{"formula": "marcasite LiO2", "sg": "Pnnm", "xc": "HSE", "magnetic moment [μB per formula unit]": 0.00}
{"formula": "cubic AgZr₃", "sg": "Fm3̄m, No. 225", "xc": "r2SCAN+rVV10", "magnetic moment [μB per formula unit]": 0.00}
{"formula": "AsS2", "sg": "C2", "xc": "rev-vdW-DF2", "magnetic moment [μB per formula unit]": 0.00}
{"formula": "KFeMo2O8", "sg": "P-3m1", "xc": "r2SCAN+rVV10", "remark": "other calculations of this phase find no net moment", "magnetic moment [μB per formula unit]": 5.00}
{"formula": "Ge2Si2O7", "sg": "C2", "xc": "r²SCAN", "magnetic moment [μB per formula unit]": 0.00}
{"formula": "pyrochlore Ni₂Hg₂SF₆", "xc": "r²SCAN", "magnetic moment [μB per formula unit]": 0.00}
{"formula": "Ba3LaPt2O9", "sg": "C2/c", "xc": "r²SCAN", "magnetic moment [μB per formula unit]": 1.00}
{"formula": "trigonal Cu₂ThP₂", "sg": "P3̄m1, No. 164", "xc": "r2SCAN+rVV10", "magnetic moment [μB per formula unit]": 0.00}
{"formula": "cubic Fe₂NbHf", "sg": "Fm3̄m, No. 225", "xc": "r²SCAN", "magnetic moment [μB per formula unit]": 0.00}
{"formula": "tetragonal MgFe₂MnN", "sg": "P4/mmm, No. 123", "xc": "GGA-PBEsol", "remark": "another spin order may be lower", "magnetic moment [μB per formula unit]": 4.04}
{"formula": "FeSiB", "sg": "Cmcm", "xc": "r²SCAN", "magnetic moment [μB per formula unit]": 2.48}
{"formula": "orthorhombic SnCs₂Se₃", "sg": "Cmcm, No. 63", "xc": "r2SCAN+rVV10", "magnetic moment [μB per formula unit]": 0.00}
{"formula": "orthorhombic WFe₂O₆", "sg": "Fdd2, No. 43", "xc": "r2SCAN+U", "magnetic moment [μB per formula unit]": 0.00}
{"formula": "monoclinic Cr₂CeRbO₈", "sg": "C2/m, No. 12", "xc": "r2SCAN+U", "magnetic moment [μB per formula unit]": 1.00}
{"formula": "monoclinic Ga₂FeMnF₁₀", "sg": "C2/m, No. 12", "xc": "GGA-PBE", "remark": "another spin order may be lower", "magnetic moment [μB per formula unit]": 9.00}
{"formula": "cubic Cr₂MgSe₄", "sg": "Fd3̄m, No. 227", "xc": "r²SCAN", "magnetic moment [μB per formula unit]": 6.00}
{"formula": "tetragonal NiUSb₂", "sg": "P4/nmm, No. 129", "xc": "BEEF-vdW", "remark": "not the ground state", "magnetic moment [μB per formula unit]": 2.02}
{"formula": "tetragonal SrLi₄N₂", "sg": "I4₁/amd, No. 141", "xc": "r²SCAN", "magnetic moment [μB per formula unit]": 0.00}
{"formula": "tetragonal AlCuSi₂N₄", "sg": "I4̄, No. 82", "xc": "r2SCAN+rVV10", "magnetic moment [μB per formula unit]": 0.00}
{"formula": "tetragonal Pt₂₃IrCo₈", "sg": "P4/mmm, No. 123", "xc": "r²SCAN", "magnetic moment [μB per formula unit]": 24.41}
{"formula": "monoclinic VHfSe₄", "sg": "P2/m, No. 10", "xc": "HSE06+D3(BJ)", "magnetic moment [μB per formula unit]": 1.24}
{"formula": "tetragonal Rh₅Co₃", "sg": "P4/mmm, No. 123", "xc": "GGA-PBEsol", "magnetic moment [μB per formula unit]": 5.18}
{"formula": "Y3Al3V2O12", "sg": "Ia-3d", "xc": "r²SCAN", "remark": "the magnetic order is undecided", "magnetic moment [μB per formula unit]": 4.0}
{"formula": "tetragonal Ga₂Co₂Ir₂TiHf", "sg": "P4̄m2, No. 115", "xc": "HSE", "remark": "other calculations of this phase find no net moment", "magnetic moment [μB per formula unit]": 2.0}